First-principles data

orthorhombic Sc$_{3}$Ge$_{2}$S (space group Immm, no. 71) was studied in r2SCAN meta-GGA, where its reflectivity for light of wavelength 450 nm equals 42 %, its reflectivity for light of wavelength 550 nm equals 40 %, its reflectivity for light of wavelength 633 nm equals 41 % and its reflectivity for light of wavelength 650 nm equals 42 %. hexagonal titanium gallium carbide Ti$_{3}$GaC$_{2}$ (space group P6$_{3}$/mmc, no. 194) was studied in G0W0 from r2SCAN, where its G0W0 electron lifetime at 2 eV equals 8.5 fs, its λ$_{IMFP}$ of electrons at an energy of 2 eV (G0W0) equals 2.6 nm, its λ$_{IMFP}$ of electrons at an energy of 5 eV (G0W0) equals 0.5 nm, its inelastic lifetime τ of 2 eV holes in the G0W0 approximation equals 10.4 fs and its G0W0 hole inelastic mean free path at 2 eV equals 3.53 nm. Within r2SCAN+rVV10 with HSE06 band edges, I-42d ZnGeP2(100) on Cm InGa3N4(010) [wurtzite (11-20)] is found to have a valence-band edge of ZnGeP$_{2}$ above that of InGa$_{3}$N$_{4}$ of 0.52 eV and a conduction-band edge of ZnGeP$_{2}$ above that of InGa$_{3}$N$_{4}$ of 0.20 eV. orthorhombic zirconium iron silicide Zr$_{2}$FeSi$_{2}$ (space group Immm, no. 71) was studied in r2SCAN meta-GGA, where its Zr-site V$_{zz}$ equals 2.06 ×10²¹ V/m², its EFG asymmetry parameter η at the Zr site equals 0.72, its magnitude of the Zr quadrupole coupling constant equals 8.75 MHz, its frequency of the uppermost Zr NQR line equals 2.43 MHz, its Fe-site V$_{zz}$ equals -2.38 ×10²¹ V/m² and its EFG asymmetry parameter η at the Fe site equals 0.57. Within r2SCAN+U, monoclinic sodium barium plutonium oxide NaBa$_{4}$Pu$_{3}$O$_{12}$ (space group C2/m, no. 12) is found to have a total magnetic moment per atom of 0.15 μ_B/atom. Within r2SCAN+rVV10, amorphous Hf$_{22.3}$Si$_{8.7}$Zr$_{2.3}$O$_{66.7}$ (remark: a learned potential made the glass; this method failed its lab check; its conductivities tend to be low) is found to have a κ$_{AF}$ at 100 K of 0.344 W m-1 K-1, a κ$_{AF}$ at 150 K of 0.471 W m-1 K-1, a κ$_{AF}$ at 200 K of 0.569 W m-1 K-1, a κ$_{AF}$ at 250 K of 0.642 W m-1 K-1, a κ$_{AF}$ at 400 K of 0.766 W m-1 K-1 and a κ$_{AF}$ at 500 K of 0.807 W m-1 K-1. Within r2SCAN with HSE06's shift, amorphous Sb25In10Te49Se16 (remark: a learned potential made the glass; this method failed a lab check: Tauc gap, between like materials) is found to have a calculated Tauc gap of 0.773 eV. Within r2SCAN with spin–orbit coupling, holes in C20H12FeN8Pt (space group P-1) is found to have a S (600 K, doping 1e+18 cm⁻³) of 736 μV K⁻¹, a S (600 K, doping 1e+19 cm⁻³) of 537 μV K⁻¹, a S (600 K, doping 1e+20 cm⁻³) of 341 μV K⁻¹ and a S (600 K, doping 1e+21 cm⁻³) of 158 μV K⁻¹. Within r2SCAN meta-GGA, hexagonal Sc$_{3}$P$_{2}$Se (space group P6$_{3}$/mmc, no. 194) is found to have an interband part of Im ε(ω) at a photon energy of 3 eV of 9.9 and an interband part of Im ε(ω) at a photon energy of 5 eV of 8.3. the hexagonal Y$_{10}$Ge$_{3}$Sb$_{3}$(0001) surface (space group P$\bar{6}$2m, no. 189) (terminated by half a plane of Y, with Y$_{3}$Ge$_{3}$ beneath and, on the other side, terminated by half a plane of Y, with Y$_{3}$Sb$_{3}$ beneath) was studied in r2SCAN meta-GGA, where its surface energy averaged over both terminations equals 1.11 J/m^2 and its azimuthally averaged mean surface stress (tensile > 0) equals 0.5 N/m. hexagonal barium lanthanum telluride BaLaTe$_{2}$ (space group P6$_{3}$/mmc, no. 194) was studied in r2SCAN+rVV10, where its tellurium 5s band centre (filled states only, Fermi level at zero) equals -11.91 eV, its Te 5p orbital occupancy per atom equals 4.8 and its tellurium 5p band centre (filled states only, Fermi level at zero) equals -3.65 eV. Within r2SCAN+rVV10, tetragonal InHf$_{2}$GeTe$_{2}$ (space group P$\bar{4}$m2, no. 115) is found to have an A({0001})/A$_{total}$ from the Wulff construction of 49 %. Within r2SCAN meta-GGA, the 99Ru Mössbauer spectrum of monoclinic magnesium ruthenium germanide Mg$_{2}$RuGe$_{2}$ (space group C2/m, no. 12) is found to have a Ru Mössbauer isomer shift with respect to ruthenium metal of -0.41 mm/s, an electric quadrupole interaction parameter eQV_zz for ruthenium of -0.43 mm/s, a Ru-site V$_{zz}$ of -5.52 ×10²¹ V/m² and an EFG asymmetry parameter η at the Ru site of 0.57. Co$_{2}$Si (101) [Pnma] on a ZnS (110) [F$\bar{4}$3m] substrate was studied in r2SCAN+rVV10 with HSE06 band edges (remark: this method failed a lab check: a barrier's change between two metals on one substrate), where its electron Schottky barrier equals 1.35 eV and its hole Schottky barrier equals 2.06 eV. Within r2SCAN meta-GGA, the (110) facet of cubic ScNi intermetallic (space group Pm$\bar{3}$m, no. 221) (8.8 Å thick layer) is found to have an average distance from each atom to its closest neighbor of 2.590 Å, a geometric slab thickness excluding atomic radii of 6.746 Å and a minimum atomic pair distance r$_{min}$ of 2.523 Å. trigonal Ni$_{3}$Zn$_{2}$Al intermetallic (space group P$\bar{3}$m1, no. 164) was studied in r2SCAN meta-GGA, where its plasma energy ħω_p equals 6.45 eV, its RMS Fermi velocity equals 5.86 ×10⁵ m/s, its ρ$_{0}$ × λ equals 7.29 ×10⁻¹⁶ Ω m², its plasma frequency along the direction where it is lowest equals 6.30 eV, its maximum plasma energy ħω_p equals 6.53 eV and its resistivity × MFP along the best axis equals 7.10 ×10⁻¹⁶ Ω m².